Computed values

1. Rb2Pa2Te5 [Cmce, No. 64]: r2SCAN+rVV10 effective density of valence states at 300 K 1.1e+20 per cm³, distance to the next valence band of its spin 0.02 eV, distance to the valence top of the other spin 0.51 eV